Calculated properties

Q: What does DFT-r2SCAN give for Sn2Cu (space group I4/mcm, No. 140)?
A: The abs. cross section per particle volume (small sphere in water, 400–700 nm) is 6.4 μm²/μm³ and the abs. cross section per particle volume (small sphere in water, 700–1350 nm) is 1.8 μm²/μm³.

Q: What does r2SCAN+rVV10 give for CdS (10-10) (P6_3mc)/Tl2O (0001) (R-3m)?
A: The ideal work of separation (W_sep) is 0.347 J/m2, the closest atomic contact across the interface is 3.08 Å and the interface dipole barrier is 0.855 eV.

Task: estimate the r2SCAN+rVV10 result for the Na (110)–Si-terminated Ti3SiC2 (0001) interface.
Answer: separation work 1.48 J/m2, min(W_sep, 2γ_metal) 0.53 J/m2, contact angle θ 0 ° and interfacial distance 2.08 Å

Task: estimate the r2SCAN+rVV10 result for amorphous 23.5In2O3-44.4SnO2-32.1ZnO (mol%) (remark: a learned potential made the glass).
Answer: Cahill-Pohl minimum thermal conductivity at room temperature 0.92 W/m-K, Cahill–Pohl κ_min in the high-temperature limit 1.0 W/m-K, longitudinal elastic wave speed 5.02 km/s and transverse sound speed cT 2.53 km/s

Q: What does DFT-r2SCAN give for Cu3Pt3Mn2 (space group Pmmm, No. 47)?
A: The 11 component of the elastic stiffness tensor in Voigt notation is 256 GPa, the 12 component of the elastic stiffness tensor in Voigt notation is 142 GPa, the 13 component of the elastic stiffness tensor in Voigt notation is 150 GPa, the 22 component of the elastic stiffness tensor in Voigt notation is 248 GPa, the 23 component of the elastic stiffness tensor in Voigt notation is 153 GPa and the 33 component of the elastic stiffness tensor in Voigt notation is 228 GPa.

Task: estimate the r2SCAN+rVV10 result for K2Tl2SnBr6 (space group C2/m).
Answer: effective mass of electrons 0.51 m_e

Q: What does r2SCAN with HSE06 band edges give for the Zn self-interstitial (Zn_i) in Zn2MgN2 (space group P-3m1, No. 164) (Δμ from equilibrium with the host's decomposition products) (remark: further charges may be stable)?
A: The formation energy for EF in the middle of the band gap is 2.34 eV.

Q: What does r2SCAN+rVV10 give for matlockite-type BiOBr (remark: without LO-TO splitting)?
A: The highest optical phonon frequency at Γ is 472 cm-1.

Q: What does DFT-r2SCAN give for Li3Pb2US6 (space group C2/m)?
A: The me* along b is 9.4 m_e and the effective mass of electrons at an angle of 5° to the crystallographic a axis is 16 m_e.

Task: estimate the PET-OMat-S (machine-learned potential) result for Sc2C (space group P-3m1, No. 164) ((0001)-plane biaxial strain: -0.5%).
Answer: wavenumber of the lowest-lying optical phonon at the Brillouin zone centre (negative if imaginary) 198.8 cm-1

Q: What does DFT-r2SCAN give for Sn6Fe6Y (space group P6/mmm, No. 191)?
A: The Y 4d partial density of states at the Fermi level per eV per Y atom is 0.77, the Fe 3d partial density of states at the Fermi level per eV per Fe atom is 0.55, the Sn 5s partial density of states at the Fermi level per eV per Sn atom is 0.038 and the Sn 5p partial density of states at the Fermi level per eV per Sn atom is 0.17.

Task: estimate the DFT-HSE06 result for Mg4As2O (space group Pnma).
Answer: calculated band gap 1.17 eV